Simulation summary

## AlGaSSe2 (Cc)
r2SCAN+D4 results
remark: doubtful: it includes the strain energy of another functional's geometry
Ga<sub>2</sub>SSe<sub>2</sub>–Al<sub>2</sub>SSe<sub>2</sub> mixing energy (I41md endmembers as reference): 2.995 meV/atom